Simulation summary

compound	space group	system	functional	hole effective mass (harmonic mean over directions) [m_e]	strain energy [meV/atom]	mean biaxial stress (tension positive) [GPa]	observed
8H-SiC	P63mc	-2.4% biaxial strain in the (11-20) plane	r2SCAN	0.569	22.15	-14.62	SiC (6H, P63mc): hole mass 1 m_e (p-type, Hall measurements)